First-principles data

alpha-TiNBr in Pmmn was studied in rev-vdW-DF2, where its volume of the unit cell equals 110.1 Å³ and its number of atoms in the cell equals 6.
Within HSE06+D3(BJ), monoclinic PtS2Cl2 in C2/m, no. 12 is found to have a volume of the conventional unit cell of 200.3 Å³ and a number of formula units Z of 2.
Within MACE-MPA-0 (machine-learned potential), triclinic CdScAlSe3Te in P1, no. 1 is found to have a cell volume V of 212.6 Å³ and a number of formula units Z of 1.
Within r²SCAN+rVV10, orthorhombic Ba2SrSb2 in Pnma, no. 62 is found to have a cell volume (Z = 4) of 828.4 Å³ and a volume per atom of 41.42 Å³.
Within r2SCAN, monoclinic BaAuPb3 in C2/m, no. 12 is found to have a cell volume (Z = 4) of 642.4 Å³ and a volume per atom of 32.12 Å³.
monoclinic TaNi2Te3 in P2_1/m, no. 11 was studied in PBEsol, where its unit cell volume (12 atoms) equals 266.4 Å³ and its volume per atom equals 22.20 Å³.
orthorhombic CsPbI2Br in Cmc2_1, no. 36 was studied in PET-OMAD-S (machine-learned potential), where its unit-cell volume (Z = 4) equals 828.7 Å³ and its volume per atom equals 41.43 Å³.
Cd2Zn2SeTe3 in P3m1 was studied in r2SCAN, where its unit-cell volume (8 atoms) equals 242.4 Å³.
tetragonal YCoOsGe2 in I-4m2, no. 119 was studied in OFR2, where its cell volume V (Z = 2) equals 165.5 Å³.
Within MACE-MPA-0 (a learned potential that was trained on PBE), at its own relaxed structure and not DFT's, α-PdSn2 is found to have a unit cell volume (48 atoms) of 1071 Å³.
Within HSE06, MgZnTl2F6 in Fm-3m is found to have a conventional cell volume of 565.3 Å³ and a number of atoms in the cell of 40.
hexagonal Re3Pt in P6_3/mmc, no. 194 was studied in r2SCAN, where its unit-cell volume equals 117.5 Å³ and its number of atoms in the cell equals 8.
Within RPBE, rhombohedral LaBiAl2O6 in R32, no. 155 is found to have a volume of the unit cell (hexagonal axes) of 341.0 Å³ and a number of atoms in the cell of 30.
orthorhombic MgIrGa in Pnma, no. 62 was studied in r2SCAN, where its volume of the unit cell equals 182.2 Å³ and its number of atoms in the cell equals 12.
Within r2SCAN, tetragonal BaFeSi3 in I4mm, no. 107 is found to have a unit cell volume (10 atoms) of 191.9 Å³.
triclinic Pd4Ge in P-1, no. 2 was studied in PBEsol, where its cell volume equals 145.7 Å³, its number of atoms in the cell equals 10 and its volume per atom equals 14.57 Å³.
Within PET-OMat-S (machine-learned potential), tetragonal Pt4CoNi in P4/nmm, no. 129 is found to have a volume of the unit cell (12 atoms) of 169.5 Å³.
tetragonal InAuO in P4_222, no. 93 was studied in PBE, where its volume of the conventional unit cell (Z = 4) equals 260.1 Å³.
tetragonal In2Ga2BAs5 in I-4m2, no. 119 was studied in PBEsol, where its unit cell volume (20 atoms) equals 453.5 Å³.
Within r2SCAN, hexagonal CeNi5Sn in P6_3/mmc, no. 194 is found to have a cell volume V (28 atoms) of 397.3 Å³.
Within optB88-vdW, cubic ScAu2Zn in Fm-3m, no. 225 is found to have a unit cell volume of 284.3 Å³ and a number of formula units Z of 4.
Within r2SCAN, Y3MnAl3Si2 in P-62m is found to have a unit-cell volume of 175.0 Å³ and a number of atoms in the cell of 9.
Within r2SCAN, triclinic In2GaAlO6 in P1, no. 1 is found to have a cell volume of 116.5 Å³ and a number of atoms in the cell of 10.
ZnHg3Te4 in P-43m was studied in PBEsol, where its cell volume equals 261.9 Å³ and its number of atoms in the cell equals 8.
Within PET-OMat-S (machine-learned potential), tetragonal BiMoN3 in P4mm, no. 99 is found to have a volume of the conventional unit cell of 73.45 Å³ and a number of formula units Z of 1.
Within HSE06, rhombohedral Ra2AsI in R-3m, no. 166 is found to have a cell volume V (hexagonal axes) of 552.6 Å³ and a number of formula units Z of 3.
Within r2SCAN, RuOs3Te4Se4 in C2/m is found to have a unit cell volume of 507.0 Å³ and a number of formula units Z of 2.
Within PBE+D3, monoclinic SrMgF4 in P2_1, no. 4 is found to have a unit-cell volume (Z = 12) of 972.0 Å³.
Within SevenNet-0 (machine-learned potential), orthorhombic Fe3PtNi2 in Cmmm, no. 65 is found to have a conventional cell volume (Z = 2) of 143.8 Å³ and a volume per atom of 11.98 Å³.
Within r2SCAN, cubic Y2Re2O7 in Fd-3m, no. 227 is found to have a unit cell volume of 1076 Å³ and a number of formula units Z of 8.
Within PBEsol, orthorhombic Si3GeO8 in Pmmm, no. 47 is found to have a volume of the conventional unit cell of 98.91 Å³, a number of formula units Z of 1 and a volume per atom of 8.242 Å³.
triclinic ordered Ag2Te0.5S2.5 in P-1, no. 2 was studied in r²SCAN+rVV10, where its unit cell volume equals 432.2 Å³ and its number of atoms in the cell equals 20.